| crystal | space group | system | theory | result |
|---|---|---|---|---|
| Re₆TlSe₈Cl₃ | P-1 | As dopant on a Se site (As(Se)) | r2SCAN+rVV10, against HSE06's band edges | depth ΔE of the deepest defect level from the closer of Ec and Ev 0.70 eV; donor ionization energy ΔED from the conduction band edge 1.85 eV; acceptor ionization energy ΔEA from the valence band edge 0.70 eV; classical capture barrier 2.94 eV; acceptor PL peak energy 1.27 eV |
| skutterudite CoAs₃ | Im-3 | N in an interstitial position (Nᵢ) | r2SCAN, against HSE06's band edges | depth ΔE of the deepest defect level from the closer of Ec and Ev 0.13 eV |